Task: estimate the r²SCAN result for Hf2Ta2Al3 (P6/mmm).
Answer: ε″ (interband, 3 eV) 12 and ε″ (interband, 5 eV) 8.2

Task: estimate the r²SCAN result for SrZn5 (P6/mmm).
Answer: ε″ (interband, 3 eV) 12 and ε″ (interband, 5 eV) 4.7

Q: What does r²SCAN give for DyCo2Ge2 (I4/mmm)?
A: The ε″ (interband, 0.5 eV) is 57, the ε″ (interband, 0.75 eV) is 30, the ε″ (interband, 1 eV) is 22, the ε″ (interband, 1.25 eV) is 18, the ε″ (interband, 1.5 eV) is 13 and the ε″ (interband, 2 eV) is 13.

Task: estimate the r²SCAN result for RhGa5 (Cmcm).
Answer: ε″ (interband, 3 eV) 18 and ε″ (interband, 5 eV) 8.6

Q: What does r²SCAN give for ZnSc6S5 (C2/m)?
A: The ε″ (interband, 3 eV) is 4.7 and the ε″ (interband, 5 eV) is 5.9.

Q: What does r²SCAN give for Y2Al2Ge2C (I4/mmm)?
A: The ε″ (interband, 0.5 eV) is 21, the ε″ (interband, 0.75 eV) is 21, the ε″ (interband, 1 eV) is 24, the ε″ (interband, 1.25 eV) is 23, the ε″ (interband, 1.5 eV) is 23 and the ε″ (interband, 2 eV) is 26.

Q: What does r²SCAN give for ErNi2B2C (I4/mmm)?
A: The ε″ (interband, 0.5 eV) is 14, the ε″ (interband, 0.75 eV) is 19, the ε″ (interband, 1 eV) is 23, the ε″ (interband, 1.25 eV) is 19, the ε″ (interband, 1.5 eV) is 18 and the ε″ (interband, 2 eV) is 17.

Q: What does r²SCAN give for Hf2Pd2Cu2InAl (P-4m2)?
A: The ε″ (interband, 3 eV) is 11 and the ε″ (interband, 5 eV) is 13.

Q: What does r²SCAN give for Rh3PdSn4 (Pm)?
A: The ε″ (interband, 0.5 eV) is 20, the ε″ (interband, 0.75 eV) is 19, the ε″ (interband, 1 eV) is 27, the ε″ (interband, 1.25 eV) is 28, the ε″ (interband, 1.5 eV) is 21 and the ε″ (interband, 2 eV) is 18.

Q: What does r²SCAN give for ScAuGaAl (Pmmm)?
A: The ε″ (interband, 0.5 eV) is 27, the ε″ (interband, 0.75 eV) is 34, the ε″ (interband, 1 eV) is 37, the ε″ (interband, 1.25 eV) is 24, the ε″ (interband, 1.5 eV) is 21 and the ε″ (interband, 2 eV) is 19.

Q: What does r²SCAN give for ScMnB4 (P6/mmm)?
A: The ε″ (interband, 0.5 eV) is 16, the ε″ (interband, 0.75 eV) is 18, the ε″ (interband, 1 eV) is 21, the ε″ (interband, 1.25 eV) is 20, the ε″ (interband, 1.5 eV) is 19 and the ε″ (interband, 2 eV) is 16.

Q: What does r²SCAN give for Ca4Mg3Al (P4/mmm)?
A: The ε″ (interband, 0.5 eV) is 59, the ε″ (interband, 0.75 eV) is 18, the ε″ (interband, 1 eV) is 9.3, the ε″ (interband, 1.25 eV) is 9.4, the ε″ (interband, 1.5 eV) is 12 and the ε″ (interband, 2 eV) is 10.

Task: estimate the r²SCAN result for Co8Ir (I4/mmm).
Answer: ε″ (interband, 0.5 eV) 60, ε″ (interband, 0.75 eV) 47, ε″ (interband, 1 eV) 34, ε″ (interband, 1.25 eV) 31, ε″ (interband, 1.5 eV) 28 and ε″ (interband, 2 eV) 24

Q: What does r²SCAN give for Ca3Pt8Bi (R3m)?
A: The ε″ (interband, 3 eV) is 14 and the ε″ (interband, 5 eV) is 6.7.

Task: estimate the r²SCAN result for Zr5FeRh2 (Pbam).
Answer: ε″ (interband, 0.5 eV) 90, ε″ (interband, 0.75 eV) 61, ε″ (interband, 1 eV) 39, ε″ (interband, 1.25 eV) 32, ε″ (interband, 1.5 eV) 30 and ε″ (interband, 2 eV) 26

Q: What does r²SCAN give for InGa (C2/m)?
A: The ε″ (interband, 0.5 eV) is 95, the ε″ (interband, 0.75 eV) is 73, the ε″ (interband, 1 eV) is 52, the ε″ (interband, 1.25 eV) is 37, the ε″ (interband, 1.5 eV) is 28 and the ε″ (interband, 2 eV) is 30.

Q: What does r²SCAN give for Ti2Rh6B (Fm-3m)?
A: The ε″ (interband, 3 eV) is 29 and the ε″ (interband, 5 eV) is 6.4.

Task: estimate the r2SCAN+rVV10 result for Nb2NiS5 (Cmcm).
Answer: ε″ (interband, 0.5 eV) 10, ε″ (interband, 0.75 eV) 8.8, ε″ (interband, 1 eV) 7.5, ε″ (interband, 1.25 eV) 7.7, ε″ (interband, 1.5 eV) 10 and ε″ (interband, 2 eV) 17

Task: estimate the r2SCAN+rVV10 result for CoRuS2 (P-4m2).
Answer: ε″ (interband, 0.5 eV) 5.9, ε″ (interband, 0.75 eV) 3.5, ε″ (interband, 1 eV) 15, ε″ (interband, 1.25 eV) 15, ε″ (interband, 1.5 eV) 14 and ε″ (interband, 2 eV) 19

Task: estimate the r²SCAN result for ScFe3Ge2 (P63/mmc).
Answer: ε″ (interband, 3 eV) 11 and ε″ (interband, 5 eV) 8.0

Q: What does r²SCAN give for La2TiIr3P4 (P-4m2)?
A: The ε″ (interband, 3 eV) is 12 and the ε″ (interband, 5 eV) is 11.

Q: What does r²SCAN give for NbRh2Zn (Pmmn)?
A: The ε″ (interband, 3 eV) is 26 and the ε″ (interband, 5 eV) is 11.

Task: estimate the r²SCAN result for Hf5ZrC4 (C2/m).
Answer: ε″ (interband, 0.5 eV) 43, ε″ (interband, 0.75 eV) 33, ε″ (interband, 1 eV) 29, ε″ (interband, 1.25 eV) 22, ε″ (interband, 1.5 eV) 19 and ε″ (interband, 2 eV) 14

Q: What does r²SCAN give for Sc4IrPd2Ag (R-3m)?
A: The ε″ (interband, 0.5 eV) is 101, the ε″ (interband, 0.75 eV) is 44, the ε″ (interband, 1 eV) is 23, the ε″ (interband, 1.25 eV) is 14, the ε″ (interband, 1.5 eV) is 11 and the ε″ (interband, 2 eV) is 9.5.

Task: estimate the r²SCAN result for V6C3N (R3).
Answer: ε″ (interband, 0.5 eV) 64, ε″ (interband, 0.75 eV) 58, ε″ (interband, 1 eV) 43, ε″ (interband, 1.25 eV) 42, ε″ (interband, 1.5 eV) 35 and ε″ (interband, 2 eV) 24

Q: What does r²SCAN give for ScHf2Sn (Cmcm)?
A: The ε″ (interband, 0.5 eV) is 32, the ε″ (interband, 0.75 eV) is 38, the ε″ (interband, 1 eV) is 33, the ε″ (interband, 1.25 eV) is 30, the ε″ (interband, 1.5 eV) is 28 and the ε″ (interband, 2 eV) is 22.

Q: What does r²SCAN give for YZr4N6 (Cmcm)?
A: The ε″ (interband, 3 eV) is 3.2 and the ε″ (interband, 5 eV) is 7.9.

Task: estimate the r²SCAN result for Fe5Si3 (P63/mcm).
Answer: ε″ (interband, 0.5 eV) 56, ε″ (interband, 0.75 eV) 40, ε″ (interband, 1 eV) 29, ε″ (interband, 1.25 eV) 25, ε″ (interband, 1.5 eV) 22 and ε″ (interband, 2 eV) 20

Task: estimate the r²SCAN result for Y5Pd2Sb (I4/mcm).
Answer: ε″ (interband, 0.5 eV) 73, ε″ (interband, 0.75 eV) 50, ε″ (interband, 1 eV) 35, ε″ (interband, 1.25 eV) 29, ε″ (interband, 1.5 eV) 21 and ε″ (interband, 2 eV) 12

Task: estimate the r²SCAN result for URuSb2 (P4/nmm).
Answer: ε″ (interband, 3 eV) 14 and ε″ (interband, 5 eV) 10

Q: What does r²SCAN give for Y2PdCuGa4 (Amm2)?
A: The ε″ (interband, 0.5 eV) is 40, the ε″ (interband, 0.75 eV) is 30, the ε″ (interband, 1 eV) is 41, the ε″ (interband, 1.25 eV) is 31, the ε″ (interband, 1.5 eV) is 28 and the ε″ (interband, 2 eV) is 22.

Q: What does r²SCAN give for filled skutterudite BaRu4Sb12?
A: The ε″ (interband, 3 eV) is 25 and the ε″ (interband, 5 eV) is 9.6.